DFT results

rhombohedral Al2Ti5CN2 (R-3m) by rev-vdW-DF2 => magnetic moment per atom 0.0 Bohr magnetons per atom
L12 Zn3Ti (Pm-3m) by r²SCAN => magnetic moment per atom 0.0 Bohr magnetons per atom
AuInGa2O6 (P2/m) by r²SCAN => magnetic moment per atom 0.0 Bohr magnetons per atom
monoclinic PuPb2SrO6 (C2/m) by r²SCAN => magnetic moment per atom 0.2 Bohr magnetons per atom
Os3GaAlSi3 (P-1) by r²SCAN => magnetic moment per atom 0.0 Bohr magnetons per atom
monoclinic VBeCsS3 (P21/m) by HSE (remark: the magnetic order is undecided) => magnetic moment per atom 0.3 Bohr magnetons per atom
rhombohedral In2Pr9As8 (R-3m) by r²SCAN+rVV10 (remark: 4f moments left out) => magnetic moment per atom 0.0 Bohr magnetons per atom
rhombohedral Ge2MnTe4 (R-3m), +1.5% biaxial strain in the (0001) plane, other dimensions held by rev-vdW-DF2 => magnetic moment per atom 0.5 Bohr magnetons per atom
orthorhombic Pt4Sc5Ge6 (Immm) by r²SCAN => magnetic moment per atom 0.0 Bohr magnetons per atom
tetragonal AlHg2CuS4 (I-42m) by r²SCAN+rVV10 => magnetic moment per atom 0.0 Bohr magnetons per atom
Co5Al6 (Immm) by r²SCAN => magnetic moment per atom 0.0 Bohr magnetons per atom
FeZrF7 (P-1) by r²SCAN+U+rVV10 => magnetic moment per atom 0.0 Bohr magnetons per atom
cubic SnNiRb2Br6 (Fm-3m) by r²SCAN+U+rVV10 => magnetic moment per atom 0.0 Bohr magnetons per atom
orthorhombic Al5Co6Mn (Cmmm) by r²SCAN => magnetic moment per atom 0.0 Bohr magnetons per atom
orthorhombic Hg2Mn4Sr2BaAs4 (Cmmm) by r²SCAN => magnetic moment per atom 0.0 Bohr magnetons per atom
orthorhombic RhCo5Mo2 (Amm2) by r²SCAN => magnetic moment per atom 0.0 Bohr magnetons per atom